At the HSE06 with spin-orbit coupling level, SiSe (silicon monoselenide) (Cmcm) shows a difference between the direct and fundamental band gaps (HSE06+SOC) of 0.07 eV and a SOC-induced band gap narrowing (HSE06) of 0.01 eV.
According to HSE06 with spin-orbit coupling, SiSe2 (silicon(IV) selenide) (I-42d) has a difference between the direct and fundamental band gaps (HSE06+SOC) of 0.06 eV and a SOC-induced band gap narrowing (HSE06) of 0.07 eV.